Simulation summary

Within DFT-PBE, HfWSiPd (#47) is found to have a unit-cell volume of 64.56 Å³, a number of formula units Z of 1 and a volume per atom of 16.14 Å³.

Within DFT-PBE, Ru2CoNiSi8 (#160) is found to have a unit cell volume (hexagonal axes) of 508.9 Å³ and a number of formula units Z of 3.

Ni (#229) was studied in DFT-r2SCAN, where its conventional cell volume (2 atoms) equals 21.21 Å³.

Within DFT-PBE, HfVCoAl (F-43m) is found to have a unit cell volume of 241.3 Å³ and a number of formula units Z of 4.

Within DFT-r2SCAN, cubic CdF2 is found to have a volume of the conventional unit cell of 156.4 Å³, a number of formula units Z of 4 and a volume per atom of 13.04 Å³.

Within DFT-r2SCAN, La4PtCu3 (#25) is found to have a volume of the conventional unit cell of 201.9 Å³ and a number of atoms in the cell of 8.

ZnInGaTe4 (#82) was studied in HSE06+D3, where its unit-cell volume equals 423.8 Å³ and its number of formula units Z equals 2.

RuNi2Ge4 (#166) was studied in PET-OMat-S (machine-learned potential), where its volume of the conventional unit cell (hexagonal axes) equals 321.4 Å³ and its number of formula units Z equals 3.

Within DFT-r2SCAN, W3O5 (#58) is found to have a volume of the conventional unit cell of 399.0 Å³ and a number of atoms in the cell of 32.

MgPdCuSi (#216) was studied in DFT-r2SCAN, where its unit cell volume equals 220.9 Å³, its number of atoms in the cell equals 16 and its volume per atom equals 13.81 Å³.

Within PET-MAD-S 1.6 (machine-learned potential), Y2PdGe (#11) is found to have a unit-cell volume of 183.5 Å³ and a number of formula units Z of 2.

Within DFT-PBEsol, Pt3Cd2Cu (#164) is found to have a cell volume (6 atoms) of 93.47 Å³.